DFT results

When Sr3NiCu2 (Pnma) is calculated with r²SCAN, the volume of the conventional unit cell (Z = 4) is 654.5 Å³. We ran r²SCAN on Tl2CdGeS4 (I-42m) and found that its cell volume V (16 atoms) is 403.2 Å³ and its volume per atom is 25.20 Å³. We ran SevenNet-l3i5 (machine-learned potential) on B1 silicon carbide and found that its unit cell volume (Z = 4) is 66.50 Å³. We ran r²SCAN+rVV10+SOC on Au2CdSiSeTe3 (Cm) and found that its unit cell volume is 456.8 Å³ and its number of atoms in the cell is 16. We ran r²SCAN on PtAg3 (Pm-3m) and found that its unit-cell volume (Z = 1) is 66.87 Å³. We ran r²SCAN on YPt3H (Pm-3m) and found that its unit cell volume is 71.60 Å³, its number of atoms in the cell is 5 and its volume per atom is 14.32 Å³. When WNi3 (I4/mmm) is calculated with r²SCAN, the volume of the conventional unit cell (Z = 2) is 92.72 Å³. We ran LDA on NiCl (Fm-3m) (remark: doubtful) and found that its unit-cell volume is 106.3 Å³ and its number of formula units Z is 4. When SiGe3O8 (C2) is calculated with PBEsol, the unit cell volume (24 atoms) is 353.2 Å³ and the volume per atom is 14.72 Å³. We ran PBEsol0 on Lu4Se3O4 (Amm2) and found that its unit cell volume (Z = 2) is 365.9 Å³. We ran vdW-DF3-opt1 on alpha-N (Pa-3) and found that its unit-cell volume is 156.8 Å³ and its number of atoms in the cell is 8. We ran r²SCANh on ZnAl2GeN4 (I-42m) and found that its unit cell volume is 172.5 Å³ and its number of atoms in the cell is 16. When hexagonal lanthanum oxysulfide is calculated with SevenNet-0 (machine-learned potential), the volume of the unit cell (5 atoms) is 99.59 Å³. When TaWC2 (Pmm2) is calculated with WC, the unit cell volume is 43.51 Å³ and the number of atoms in the cell is 4. When TaVSi2 (P2/m) is calculated with PBEsol, the conventional cell volume is 56.28 Å³ and the number of formula units Z is 1. We ran PBEsol on La2AsP (P4/mmm) and found that its unit cell volume is 110.4 Å³ and its number of formula units Z is 1. We ran r²SCAN on TaNb2N3 (I4/mmm) and found that its volume of the conventional unit cell is 129.2 Å³, its number of atoms in the cell is 12 and its volume per atom is 10.76 Å³. We ran r²SCAN on VMoN2 (P63/mmc) and found that its unit cell volume is 74.65 Å³, its number of atoms in the cell is 8 and its volume per atom is 9.332 Å³. When Sc4Sn3Ge (Pmm2) is calculated with r²SCAN, the cell volume V is 181.2 Å³ and the number of formula units Z is 1. When SrSn4SeS4 (Imm2) is calculated with PBEsol, the cell volume (Z = 2) is 499.6 Å³. We ran PBEsol on LaLuAl2O6 (Imm2) and found that its unit-cell volume (20 atoms) is 208.2 Å³. We ran HSE06 on MnFeGa2Rh4O12 (P-6m2) and found that its unit-cell volume (20 atoms) is 207.0 Å³. When Y3AgAl5 (P-62m) is calculated with PET-MAD-S 1.6 (machine-learned potential), the cell volume V (9 atoms) is 190.3 Å³. We ran PBE on W7Fe6B8 (P2/m) and found that its unit cell volume is 216.1 Å³ and its number of formula units Z is 1.